Simulation summary

Within PET-OMat-S (machine-learned potential), Si2 Ta3 Ti1 (space group #42) is found to have a unit-cell volume (Z = 4) of 384.2 Å³. Al6 Cu1 Rh5 (space group #65) was studied in SevenNet-l3i5 (machine-learned potential), where its conventional cell volume equals 325.4 Å³, its number of formula units Z equals 2 and its volume per atom equals 13.56 Å³. ordered Hf0.75Ti0.25SSe (space group #8) was studied in HSE06+D3, where its unit-cell volume (24 atoms) equals 562.6 Å³. Al3 As5 Ga2 (space group #44) was studied in LDA, where its unit cell volume equals 447.3 Å³, its number of formula units Z equals 2 and its volume per atom equals 22.37 Å³. Within r²SCAN, Hf1 Hg1 La1 P3 (space group #11) is found to have a volume of the conventional unit cell of 263.1 Å³ and a number of atoms in the cell of 12. Within r2SCAN+U, O6 Pd1 V2 (space group #15) is found to have a volume of the unit cell of 501.8 Å³ and a number of formula units Z of 4. Within optB88-vdW, Bi2 Ge1 S2 Te2 (space group #160) is found to have a volume of the conventional unit cell (hexagonal axes, 21 atoms) of 630.8 Å³. Y3RhPd2Sn3 (space group P-62m) was studied in r²SCAN, where its unit cell volume (9 atoms) equals 192.6 Å³ and its volume per atom equals 21.40 Å³. Within r²SCAN, Ni4 Pd1 Pt4 (space group #139) is found to have a volume of the unit cell (Z = 2) of 241.2 Å³ and a volume per atom of 13.40 Å³. Within PBE, B2 NiAl (space group Pm-3m) is found to have a unit-cell volume of 24.25 Å³ and a number of formula units Z of 1. Within PET-OMat-S+D3(BJ) (machine-learned potential), Al1 Cu2 In1 O4 (space group #166) is found to have a volume of the unit cell (hexagonal axes) of 284.7 Å³ and a number of formula units Z of 3. HgV2O6 (mercury(II) metavanadate) (space group #60) was studied in r2SCAN+rVV10, where its cell volume equals 404.3 Å³ and its number of atoms in the cell equals 36. Within r2SCAN+rVV10, Hf1 O6 Sn1 Zr1 (space group #2) is found to have a unit cell volume of 844.6 Å³ and a number of formula units Z of 8. Within r²SCAN, Ca2HfPbO6 (space group P21/c) is found to have a unit-cell volume (Z = 2) of 262.8 Å³. Br7 Ca4 Cl5 Cs4 (space group #6) was studied in PBE, where its unit cell volume equals 715.2 Å³, its number of formula units Z equals 1 and its volume per atom equals 35.76 Å³. Hf3ZrO8 (space group I-42m) was studied in HSE06, where its unit-cell volume equals 262.5 Å³, its number of formula units Z equals 2 and its volume per atom equals 10.94 Å³. Ni4CdGa3Bi (space group P4/nmm) was studied in PBEsol, where its cell volume equals 262.8 Å³ and its number of formula units Z equals 2. Within PET-OMat-S (machine-learned potential), TiNbCo5Ni (space group Pmm2) is found to have a volume of the unit cell of 94.56 Å³ and a number of formula units Z of 1. N3 Nb1 Ta2 (space group #189) was studied in r²SCAN, where its unit cell volume (6 atoms) equals 68.48 Å³ and its volume per atom equals 11.41 Å³. Al1 As2 B2 Ga1 N2 (space group #25) was studied in PBE+D3(BJ), where its unit cell volume equals 122.8 Å³ and its number of formula units Z equals 1. ilmenite NaSbO3 (space group R-3) was studied in PET-OMat-S (machine-learned potential), where its cell volume V (hexagonal axes) equals 407.9 Å³ and its number of formula units Z equals 6. Within TPSS, Al1 Hf1 Ti1 (space group #194) is found to have a unit-cell volume of 108.3 Å³, a number of formula units Z of 2 and a volume per atom of 18.05 Å³. Within r²SCAN, Ga2 Sn1 Te1 (space group #122) is found to have a unit cell volume of 479.4 Å³, a number of formula units Z of 4 and a volume per atom of 29.96 Å³. BaDy2CuO5 (space group Pnma) was studied in B3LYP, where its volume of the unit cell (Z = 4) equals 509.0 Å³. Co1 Pt1 Ru2 Si8 (space group #10) was studied in PET-OMat-S (machine-learned potential), where its volume of the conventional unit cell (12 atoms) equals 179.6 Å³. Co1 Rh1 S4 (space group #14) was studied in r²SCAN, where its volume of the conventional unit cell (Z = 2) equals 180.5 Å³ and its volume per atom equals 15.04 Å³. Within r²SCAN, TiVGaN (space group P63mc) is found to have a volume of the conventional unit cell (8 atoms) of 98.32 Å³. Ca1 O5 Ru2 (space group #14) was studied in r²SCAN, where its conventional cell volume equals 691.2 Å³ and its number of atoms in the cell equals 64. Ca7 Cu1 O16 V8 (space group #12) was studied in r2SCAN+U, where its unit cell volume (64 atoms) equals 727.7 Å³. Al1 Ga3 N3 Sb1 (space group #6) was studied in PBEsol, where its volume of the unit cell equals 124.8 Å³ and its number of formula units Z equals 1. Mg1 N1 Pb2 Sb1 (space group #123) was studied in r²SCAN, where its unit-cell volume equals 115.5 Å³ and its number of formula units Z equals 1. Within SG4, Ga1 Sc1 (space group #11) is found to have a unit-cell volume of 77.76 Å³ and a number of atoms in the cell of 4.